DFT results

Task: estimate the r2SCAN+rVV10 result for CsCo3O6 (cesium cobalt oxide) (C2/m, #12) (remark: other calculations of this phase find no net moment).
Answer: total magnetic moment per formula unit 2.0 μB